DFT results

Formula, Symmetry, Theory, Result
SrRuGe₃, P6₃/mmc, DFT (r2SCAN), volume of the conventional unit cell (10 atoms) 193.9 Å³; volume per atom 19.39 Å³
CuAg₄In₃, P6̄m2, r2SCAN+SOC, volume of the conventional unit cell (Z = 1) 157.0 Å³